Calculated properties

YCo2B2 (I4/mmm, no. 139) | r²SCAN | rms displacement along one axis at 0 K (Y): 0.036 Å | rms displacement along one axis at 0 K (Co): 0.035 Å | rms displacement along one axis at 0 K (B): 0.058 Å
Sr2NiTeO6 (P21/c) | r2SCAN+U | rms displacement along one axis at 0 K (Sr): 0.040 Å | rms displacement along one axis at 0 K (Ni): 0.039 Å | rms displacement along one axis at 0 K (Te): 0.027 Å | rms displacement along one axis at 0 K (O): 0.059 Å